Calculated properties

| Compound | Space group | System | Theory | Remark | Spin polarisation near the Fermi level [%] |
|---|---|---|---|---|---|
| InCoF6 | R-3, #148 | neutral Co antisite on the In site, supercell of 32 atoms | LDA+U | doubtful: the cell's symmetry or starting geometry may have kept it from a lower structure | -94.54 |